When Pd4AuZn5 [P4/mmm] is calculated with r2SCAN, the convex hull distance ΔE_hull is 8 meV atom⁻¹, the energy of cohesion is 3.23 eV per atom, the DOS at the Fermi level is 0.24 per eV per atom, the γ_bare is 5.7 mJ/(mol K²), the ρ is 11.04 g/cm3 and the DFT+SOC formation energy is -0.515 eV per atom. When CuHg2BSe4 [I-4] is calculated with r2SCAN, the CV at 50 K is 80.0 J/(mol K), the CV at 100 K is 132.0 J/(mol K), the CV at 200 K is 169.6 J/(mol K), the CV at 298 K is 183.2 J/(mol K), the CV at 600 K is 195.2 J/(mol K) and the CV at 1000 K is 197.6 J/(mol K). We ran r2SCAN, harmonic on Gd3AlO [Pm-3m] and found that its edge wavenumber ratio ν_high/ν_low for the first gap in the r2SCAN lattice vibration spectrum (1 in the absence of a gap) is 1.74, its phonon zero-point energy computed with the r2SCAN functional is 32.3 meV atom⁻¹ and its phonon entropy at 298 K calculated with r2SCAN is 178.0 J/(mol K). When La2P4O13 [C2/c] is calculated with r2SCAN, the lattice vibrational entropy at 50 K is 27 J/(mol K), the lattice vibrational entropy at 100 K is 93 J/(mol K), the lattice vibrational entropy at 200 K is 222 J/(mol K), the lattice vibrational entropy at 298 K is 332 J/(mol K), the lattice vibrational entropy at 600 K is 583 J/(mol K) and the lattice vibrational entropy at 1000 K is 802 J/(mol K). We ran r2SCAN on geikielite (MgTiO3) and found that its mean coefficient of linear thermal expansion at T = 300 K is 7.555 ppm/K, its Grüneisen constant γ at 300 K is 1.393, its molar heat capacity at constant pressure and 300 K is 91.45 J/(mol K) and its entropy (298.15 K) is 72.05 J/(mol K). Experimentally, it has a linear thermal expansion coefficient of 9.2 10⁻⁶/K (313 to 673 K, commercial dielectric ceramic grade), a heat capacity of 91.19 J/(mol K) (298 K) and a standard entropy of 74.56 J/(mol K) (298.15 K, low-temperature calorimetry). When W3Si4 [I4/mmm] is calculated with r2SCAN, the convex hull distance ΔE_hull is 0.0 meV atom⁻¹, the energy of cohesion is 6.35 eV per atom, the DOS at the Fermi level is 0.15 per eV per atom, the γ_bare is 2.45 mJ/(mol K²), the ρ is 11.46 g/cm3 and the DFT+SOC formation energy is -0.250 eV per atom. When Heusler ScNi2Sn [Fm-3m] is calculated with r2SCAN, the lattice vibrational entropy at 50 K is 14.0 J/(mol K), the lattice vibrational entropy at 100 K is 48.4 J/(mol K), the lattice vibrational entropy at 200 K is 103.6 J/(mol K), the lattice vibrational entropy at 298 K is 140.4 J/(mol K), the lattice vibrational entropy at 600 K is 208.0 J/(mol K) and the lattice vibrational entropy at 1000 K is 258.8 J/(mol K). When Ti5Mn4Ag [P4/mmm] is calculated with r2SCAN, the convex hull distance ΔE_hull is 12 meV atom⁻¹, the energy of cohesion is 4.02 eV per atom, the DOS at the Fermi level is 0.74 per eV per atom, the γ_bare is 17.4 mJ/(mol K²) and the ρ is 6.57 g/cm3.